Within DFT-r2SCAN, an Y electrode on a-SiO2 (remark: a learned potential made the glass) is found to have an eWF of 3.224 eV and a metal work function after separation from the dielectric of 2.920 eV. LaBiTh2O4 [P4/mmm] (temperature: 300) was studied in DFT-r2SCAN, where its largest eigenvalue of κ_lat (r2SCAN, phonon BTE, T = 300 K) equals 8.28 W/(m·K), its isotopically pure average lattice thermal conductivity at 300 K (r2SCAN, BTE) equals 6.58 W/(m·K), its Γ_4ph/Γ_total of heat-carrying phonons at 300 K (r2SCAN, BTE) equals 7.9 %, its phonon mean-free-path at a normalised accumulated thermal conductivity of 0.5 at 300 K (Peierls–Boltzmann equation, r²SCAN) equals 18.4 nm, its aa component of the lattice thermal conductivity tensor at 300 K (BTE with r2SCAN force constants) equals 8.28 W/(m·K) and its BTE-calculated b-direction phonon thermal conductivity κ_ph at 300 K in r2SCAN equals 8.28 W/(m·K). Within DFT-PBEsol, Cd2HgSe3 [Cmc21] is found to have a lowest q = 0 optical phonon frequency ν_opt (minus sign if imaginary) of 25.51 cm-1, a Tr(κ_L)/3 at 300 K of 1.578 W/(m·K) and a lattice thermal conductivity (κ_xx + κ_yy + κ_zz)/3 at 300 K with one isotope per element of 1.587 W/(m·K). Zn2In2S5 [P63mc] was studied in r2SCAN+rVV10, where its bulk modulus B equals 63 GPa. Rb2BiPuSe4 [P2/m] was studied in r2SCAN+rVV10, where its electron band mass equals 8.60 m0. A neutral B vacancy in ScB12 [Fm-3m] (B-rich) was studied in DFT-r2SCAN, where its formation energy of the unrelaxed defect equals 3.95 eV. Within DFT-r2SCAN, SnO2 [Pnma] is found to have a calculated band gap of 1.8 eV. Experimentally, SnO2 (P42/mnm) has a band gap of 3.6 eV (n-type). Within DFT-r2SCAN, Ca3Ag2Zn9 [Immm] is found to have a ρλ along the worst axis of 19.4 ×10⁻¹⁶ Ω m². Within DFT-HSE06, LiPtAl2 [Fm-3m] is found to have a calculated band gap of 0.0 eV. Within DFT-r2SCAN, La5CoPb3 [P63/mcm] is found to have a largest local moment of 1.12 Bohr magnetons, a J_s of 0.00 T, a modulus of the electron spin polarization P(E_F) of 73 % and an energy change from FM to the most stable non-FM ordering of 15 meV per magnetic atom. In4Se3 [Pnnm] (temperature: 600, bands: hse06, carriers: holes, doping: 19) was studied in AMSET without the carriers' screening of phonons (r2SCAN's bands fitted to HSE06's, with spin-orbit coupling), where its AMSET thermopower at 600 K for 10¹⁹ cm⁻³ hole doping equals 249 μV K⁻¹, its AMSET power factor S²σ at optimal hole doping at 600 K equals 2.6 μW/(cm K²), its doping-optimised p-type AMSET power factor along the most favourable axis at 600 K equals 4.3 μW/(cm K²), its AMSET p-type PF_best/PF_worst at 600 K and the optimal doping for the best axis equals 2.6 and its dimensionless figure of merit at 600 K, optimized over hole concentration, for an assumed phonon thermal conductivity equals 0.15. Sc2In3 [P4/m] was studied in DFT-r2SCAN, where its Sc 3d contribution to N(E_F) in states per eV per Sc atom equals 1.12, its In 5s contribution to N(E_F) in states per eV per In atom equals 0.051 and its In 5p contribution to N(E_F) in states per eV per In atom equals 0.25. Within r2SCAN with spin–orbit coupling, Cr3IrN [Pm-3m] is found to have a chromium orbital moment m_orb for S ∥ c of 0.023 Bohr magnetons and an orbital moment of Cr for a-axis magnetisation of 0.025 Bohr magnetons. Sn substituting for Bi in BiSF [Pnma] (1 in 8) was studied in r2SCAN+D3(BJ), where its total spin moment per cell equals 1 Bohr magnetons and its maximum spin magnetic moment on a single atom equals 0.189 Bohr magnetons. Within DFT-r2SCAN, Ta2V3Mo3 [Immm] is found to have a modulus of elasticity in shear of 53.9 GPa, a modulus of elasticity in tension of 150 GPa, a ν of 0.39, a density of 10.9 g/cm3, a B of 218 GPa and a universal elastic anisotropy (A_U) of 2.6. Within HSE06 with spin–orbit coupling, the junction between GaSb0.125As0.875 and AlSb0.375As0.625, strained to GaAs (001) is found to have a calculated bandgap of GaSb0.125As0.875 of 1.057 eV and a calculated bandgap of AlSb0.375As0.625 of 1.184 eV.